Calculated properties

Cu₂F₈Zr (space group #97) by SevenNet-l3i5 (machine-learned potential) => conventional cell volume 300.6 Å³, number of formula units Z 2
GeHfO₆Zn₂ (space group #146) by MACE-MPA-0 (machine-learned potential) => conventional cell volume (hexagonal axes, Z = 3) 327.2 Å³, volume per atom 10.91 Å³